First-principles data

With r²SCAN, we obtain for ordered Rb0.75Na0.25Pb (Cmcm, no. 63) an energy above the hull (EAH) of 0.0 meV/atom, a crystal binding energy relative to isolated atoms of 2.18 eV atom⁻¹, a density ρ of 5.49 g/cm³ and a formation enthalpy with spin-orbit coupling of -0.380 eV atom⁻¹.
Calculations on p-type transport in Bi2AlLiRb2 (Ibam, no. 72) with r2SCAN + spin-orbit coupling (remark: The undoped crystal's own electrons and holes change the coefficient by 10 μV/K or more up to 10¹⁸ per cm³ at 600 K and up to 10¹⁹ at 900 K, and the second set's often at heavier doping and lower temperature too. Those values hang on the gap, and on giving electrons and holes the same relaxation time. r2SCAN usually makes a gap too narrow. HSE06 gives these bands a gap of 0.55 eV) yield a thermopower at 300 K for a doping level of 1e+18 cm⁻³ of 443 μV/K, a thermopower at 300 K for a doping level of 1e+19 cm⁻³ of 247 μV/K and a thermopower at 300 K for a doping level of 1e+20 cm⁻³ of 68 μV/K.
With r²SCAN, we obtain for a (110) film of LaYInGa (about 8 Å thick, with Tl for the outermost In) a DOS within ~0.2 eV of EF of 1.077 states/eV per atom.
With r2SCAN+rVV10, we obtain for In2CoCuSe5 (Pm, no. 6) a ΔHf of -0.45 eV atom⁻¹.
With HSE06, we obtain for InTlAs2O7 (P-1, no. 2) a theoretical lowest direct bandgap of 4.75 eV, a bandgap calculated with spin–orbit coupling (SOC) of 4.70 eV and a theoretical minimum direct band gap with spin-orbit coupling of 4.73 eV.
Calculations on Co3Mn (P4/mmm, no. 123) with vdW-DF2 yield a volume of 12.1 Å3/atom.
Calculations on orthorhombic CrB4(101) deposited on hexagonal Hf5Si3(10-10) with r2SCAN+rVV10 yield an ideal work of separation of 3.97 J m⁻², a minimum distance across the interface d_min of 2.32 Å and a contact potential across the interface of 1.62 eV.
With r2SCAN+rVV10 with HSE06 band edges, we obtain for Pm-3m MgPd(110) on F-43m SiC(110) (remark: this method failed a lab check: a barrier's change between two metals on one substrate) an Ec − EF at the interface of 0.22 eV and an EF − Ev at the interface of 2.01 eV.
Calculations on Pd3CoBi2O8 (P-1, no. 2) with r2SCAN+U yield an imaginary dielectric function ε2 (interband only) at 3 eV of 7.0 and an imaginary dielectric function ε2 (interband only) at 5 eV of 9.1.
With HSEsol, we obtain for Gd3KO2NI3 (C2/m, no. 12) a ΔHf of -2.37 eV atom⁻¹.
With r2SCAN + spin-orbit coupling, we obtain for Ti2FeNiPt2Ga2 (P-4m2) a magnetic anisotropy energy density of -0.22 MJ/m³.
With r²SCAN, we obtain for Sc3BBi (Cmmm) a volume of 20.9 Å3/atom.
With r2SCAN + spin-orbit coupling, we obtain for p-type transport in stannite-type ZnCu2SiSe4 (remark: The undoped crystal's own electrons and holes change the coefficient by 10 μV/K or more up to 10¹⁸ per cm³ at 900 K, and the second set's often at heavier doping and lower temperature too. Those values hang on the gap, and on giving electrons and holes the same relaxation time. r2SCAN usually makes a gap too narrow. HSE06 gives these bands a gap of 1.50 eV) a maximum power factor divided by relaxation time at 300 K with a Seebeck coefficient magnitude of at least 100 μV/K of 10 ×10¹⁰ W/(m K² s).
Calculations on holes in Sr3GeN3 (R-3) with HSE06 + spin-orbit coupling yield a peak thermoelectric power factor per relaxation time at 300 K of 11 ×10¹⁰ W/(m K² s), a peak thermoelectric power factor per relaxation time at 600 K of 24 ×10¹⁰ W/(m K² s) and a peak thermoelectric power factor per relaxation time at 900 K of 30 ×10¹⁰ W/(m K² s).
With r²SCAN, we obtain for LaCuAu (P-6m2) a (Vxx − Vyy)/Vzz at the La site of 0.00, a Cu-site Vzz of 6.89 ×10²¹ V/m² and a (Vxx − Vyy)/Vzz at the Cu site of 0.00.
With HSE06, we obtain for the Ge/Si(001) heterojunction with Ga on an interfacial Ge or Si site (at a coverage of 1.69 × 10¹⁴ atoms cm⁻²) a site energy w.r.t. the main interface site (substitutional, bulk-like Si) of 0.58 eV, a substitutional impurity energy in the first atomic plane of germanium, referenced to the principal interfacial site of 0.13 eV, an E_rel (substitutional, Ge atomic layer 2, main interface site = 0) of 0.00 eV and a site energy w.r.t. the main interface site (substitutional, bulk-like Ge) of -0.11 eV.